Computed values

hafnium zirconium nitride Hf3Zr2N5 (C2/m, no. 12) | DFT-PBE | cell volume V 237.0 Å³ | number of formula units Z 2